Calculated properties

Ba2 O6 Rh1 V1 [Fm3̄m] / DFT (PBEsol) / volume: 12.1 Å³ per atom